DFT results

| Crystal | Space group | Method | net magnetic moment μ [μB/atom] |
|---|---|---|---|
| GaSc3B | Pm-3m | PBEsol | 0.00 |